Calculated properties

According to r2SCAN meta-GGA, TaP (space group P-6m2) has a current spin polarization P (majority minus minority) of 0.00 %, a lowest Drude plasma frequency in any crystal direction of 1.94 eV, an ω$_{p}$ (maximum over directions) of 2.56 eV, a product of bulk resistivity and electron mean free path of 50.9 10⁻¹⁶ Ω m², a ρ$_{0λ}$ along the optimal transport axis of 37.7 10⁻¹⁶ Ω m² and a ρ$_{0λ}$ along the worst transport axis of 61.6 10⁻¹⁶ Ω m².
At the r2SCAN+rVV10 level, HfMoP (space group P-62m) shows a current spin polarization P (majority minus minority) of 0.00 %, an RMS Fermi velocity v$_{F}$,rms of 3.51 10⁵ m/s, a lowest Drude plasma frequency in any crystal direction of 2.12 eV, a product of bulk resistivity and electron mean free path of 27.6 10⁻¹⁶ Ω m², a ρ$_{0λ}$ along the optimal transport axis of 16.8 10⁻¹⁶ Ω m² and a ρ$_{0λ}$ along the worst transport axis of 40.5 10⁻¹⁶ Ω m².
According to r2SCAN meta-GGA, ScCo (space group Pm-3m) has a current spin polarization P (majority minus minority) of 0.00 %, a lowest Drude plasma frequency in any crystal direction of 3.52 eV, an ω$_{p}$ (maximum over directions) of 3.52 eV, a product of bulk resistivity and electron mean free path of 20.7 10⁻¹⁶ Ω m², a ρ$_{0λ}$ along the optimal transport axis of 20.7 10⁻¹⁶ Ω m² and a ρ$_{0λ}$ along the worst transport axis of 20.7 10⁻¹⁶ Ω m².
At the r2SCAN meta-GGA level, PtAg$_{4}$ (space group I4/m) shows a current spin polarization P (majority minus minority) of 0.00 %, a lowest Drude plasma frequency in any crystal direction of 6.39 eV, an ω$_{p}$ (maximum over directions) of 6.70 eV, a product of bulk resistivity and electron mean free path of 12.0 10⁻¹⁶ Ω m², a ρ$_{0λ}$ along the optimal transport axis of 11.6 10⁻¹⁶ Ω m² and a ρ$_{0λ}$ along the worst transport axis of 13.0 10⁻¹⁶ Ω m².